First-principles data

With DFT-LDA, we obtain for a sheet of MgI2 a calculated E_gap of 3.5 eV.

With r2SCAN+D4, we obtain for rhombohedral bismuth(III) telluride [R-3m] a decomposition energy (negative if stable) of -64 meV/atom.

With DFT (r2SCAN), we obtain for V6CoAl [Pm-3] a V 3d PDOS at EF (states/eV/V atom) of 1.14, a Co 3d PDOS at EF (states/eV/Co atom) of 0.53 and an Al 3p PDOS at EF (states/eV/Al atom) of 0.14.

Calculations on TiMoB4 [Immm] with DFT (r2SCAN) yield an elastic stiffness constant C11 of 663 GPa, an elastic stiffness constant C12 of 103 GPa, an elastic stiffness constant C13 of 161 GPa, an elastic stiffness constant C22 of 662 GPa, an elastic stiffness constant C23 of 171 GPa and an elastic stiffness constant C33 of 453 GPa.

With DFT (r2SCAN), we obtain for Ca3Pa2ZrN6 [C2/m] a nitrogen 2p occupation number per atom of 4.2 and a N 2p-band center vs. EF (occupied states) of -3.84 eV.

Calculations on Y2ZrS5 [Pnma] with hybrid DFT (HSE06) yield a calculated minimum vertical gap between the valence and conduction bands of 2.04 eV.

Calculations on Ti2CrCN2 [Fmm2] (at 12 GPa) with DFT (r2SCAN) yield a DOS within ~0.4 eV of EF of 0.255 states/eV per atom and a highest spin moment of any atom of 2.208 Bohr magnetons.

With DFT (r2SCAN), we obtain for Ca4Nb2O9 [P21/c] a wavenumber of the most intense infrared band of 535 cm-1, an infrared intensity IIR of the strongest IR-active phonon of 1460 km/mol, a total integrated IR intensity of 17571 km/mol and a highest polar LO phonon frequency of 802 cm-1.